DFT results

With r2SCAN+rVV10, we obtain for C28H14Cl2N4 [P-1] a formation energy of 0.1 eV/atom.
Calculations on La2ZnSi [Fm-3m] with optB88-vdW yield a density of states within about 0.2 eV of the Fermi level of 0.718 states/eV per atom and a mean Fermi velocity of 3.557 10⁵ m/s.
Calculations on BaNiSn3 [I4mm] (biaxially strained by +1% in the (001) plane) with HSE06 yield a density of states within about 0.2 eV of the Fermi level of 0.328 states/eV per atom, an energy relative to the unstrained cell of 2.031 meV/atom and a mean in-plane stress, positive in tension of 1.166 GPa.
With r²SCAN, we obtain for VRh5In4 [P4/mmm] a field gradient Vzz (V) of -4.00 ×10²¹ V/m², a field gradient's asymmetry (V) of 0.13, a quadrupole coupling size (V) of 5.03 MHz and a highest NQR line (V) of 1.08 MHz.